Computed values

With AMSET without the carriers' screening of phonons (r²SCAN's bands fitted to HSE06's, with spin-orbit coupling), we obtain for Se2S in C2 (temperature: 600, bands: hse06, carriers: holes, doping: 19) a hole POP scattering rate at 600 K (undoped crystal) of 39.4 per ps and a S (AMSET, p = 10¹⁹ cm⁻³, T = 600 K) of 501 μV K⁻¹.